tetragonal LaAm$_{4}$N$_{5}$ (I4/m, tetragonal) by r²SCAN => modulus of the Am atomic spin moment with SO coupling 5.25 μ_B, modulus of the N atomic spin moment with SO coupling 0.28 μ_B, total spin magnetic moment with spin-orbit coupling 23.34 μB per formula unit
orthorhombic Sc$_{3}$CoPt$_{2}$ (Cmmm, orthorhombic) by r²SCAN => modulus of the Co atomic spin moment with SO coupling 1.55 μ_B, total spin magnetic moment with spin-orbit coupling 0.98 μB per formula unit
monoclinic RbNiNpS$_{3}$ (P2$_{1}$/m, monoclinic) by r2SCAN+rVV10 => modulus of the Ni atomic spin moment with SO coupling 0.99 μ_B, modulus of the Np atomic spin moment with SO coupling 2.96 μ_B
triclinic NaLi$_{2}$PuCl$_{8}$ (P$\bar{1}$, triclinic) by r2SCAN+U => modulus of the Pu atomic spin moment with SO coupling 3.11 μ_B, total spin magnetic moment with spin-orbit coupling 2.87 μB per formula unit